MgAg2Cu (I4/mmm) by r2SCAN+D3(BJ) => unit cell volume (8 atoms) 124.5 Å³, volume per atom 15.56 Å³
GaTaO4 (Cmmm) by DFT (PBEsol) => unit cell volume 130.9 Å³, number of atoms in the cell 12, volume per atom 10.91 Å³
Ta3AlC2 MAX phase by DFT (r2SCAN) => unit cell volume (12 atoms) 158.6 Å³, volume per atom 13.22 Å³
Co3Cu2Be2Al2 (I4/mmm) by DFT (PBEsol) => unit cell volume 184.9 Å³, number of formula units Z 2, volume per atom 10.27 Å³
K2PtH4 (I4/mmm) by r2SCAN+rVV10 => unit cell volume 247.5 Å³, number of atoms in the cell 14
Ca4AuGa (P4/mmm) by SG4 => unit cell volume 174.3 Å³, number of formula units Z 1
CsMo2FeAs3 (P2_1/m) by r2SCAN+rVV10 => unit cell volume 348.7 Å³, number of formula units Z 2, volume per atom 24.91 Å³
In2GaN3 (P3m1) by DFT (PBE) => unit cell volume (6 atoms) 87.95 Å³, volume per atom 14.66 Å³
AuCu3Zn4 (P4/mmm) by r2SCAN+SOC => unit cell volume 106.1 Å³, number of atoms in the cell 8
Ni26Zn8N9 (Amm2) by DFT (r2SCAN) => unit cell volume (86 atoms) 882.4 Å³, volume per atom 10.26 Å³
Au2Cd3 (P-3m1) by DFT (r2SCAN) => unit cell volume (5 atoms) 106.1 Å³
MoPd5Ag2 (I4/mmm) by DFT (r2SCAN) => unit cell volume 247.3 Å³, number of atoms in the cell 16
Zn4SeS3 (P-43m) by Stillinger-Weber (force field) => unit cell volume (8 atoms) 166.5 Å³
TiGeO4 (P-421m) by hybrid DFT (HSE06) => unit cell volume (Z = 2) 117.6 Å³
Ir4Ga4AlB (C2/m) by BEEF-vdW => unit cell volume 301.8 Å³, number of formula units Z 2
Li3BaHoO4 (C2/m) by DFT (r2SCAN) => unit cell volume 437.4 Å³, number of formula units Z 4